SnZnTeO6 (P42nm, No. 102), temperature: 300
functional: Boltzmann equation in PET-MAD, on a structure that the potential relaxed and DFT didn't
MLIP-BTE fraction of phonon thermal conductivity arising from intermode tunneling at 300 K: 2.76 %
proportion of heat-carrying phonon scattering due to 4-phonon interactions at 300 K (Peierls-Boltzmann equation, machine-learning force field): 6.5 %
MLIP-BTE mean free path Λ_50 at 50% thermal conductivity accumulation at 300 K: 53.3 nm
κ_L along a at 300 K (MLIP, BTE): 14.21 W m⁻¹ K⁻¹
lattice thermal conductivity along the b axis at 300 K from the Boltzmann transport equation with a machine-learning potential: 14.21 W m⁻¹ K⁻¹
lattice thermal conductivity κ_L in the c direction at 300 K from the phonon BTE with a machine learning interatomic potential: 13.62 W m⁻¹ K⁻¹

hexagonal Li2O2 (P63/mmc, No. 194), temperature: 300
functional: Boltzmann equation in PET-MAD, on a structure that the potential relaxed and DFT didn't
MLIP-BTE fraction of phonon thermal conductivity arising from intermode tunneling at 300 K: 6.68 %
proportion of heat-carrying phonon scattering due to 4-phonon interactions at 300 K (Peierls-Boltzmann equation, machine-learning force field): 16.8 %
MLIP-BTE mean free path Λ_50 at 50% thermal conductivity accumulation at 300 K: 6.8 nm
κ_L along a at 300 K (MLIP, BTE): 8.12 W m⁻¹ K⁻¹
lattice thermal conductivity along the b axis at 300 K from the Boltzmann transport equation with a machine-learning potential: 8.12 W m⁻¹ K⁻¹
lattice thermal conductivity κ_L in the c direction at 300 K from the phonon BTE with a machine learning interatomic potential: 6.38 W m⁻¹ K⁻¹